| Compound | Symmetry | System | Method | Result |
|---|---|---|---|---|
| RbCrP2S7 | C2 | - | r²SCAN shifted to the HSE06 gap | refractive index at long wavelengths 2.22; electronic permittivity 4.92; refractive index at 589 nm 2.33; birefringence at long wavelengths 0.186; birefringence at 589 nm 0.239; Abbe number 13 |
| chalcopyrite CuGaSe2 (110) | - | 5.9 Å thick | PET-MAD-S 1.6 (machine-learned potential) | surface energy 0.42 J/m2 |